Formula & Space group & Functional & Net magnetic moment [μB per atom] \\
\hline
V6SnSi & Pm-3 & DFT (r2SCAN) & 0.17 \\
BaBeGeO4 & P63 & DFT (r2SCAN) & 0.00 \\
In2Ge3N4 & C2/m & DFT (r2SCAN) & 0.00 \\
YPtB & Pbca & DFT (r2SCAN) & 0.00 \\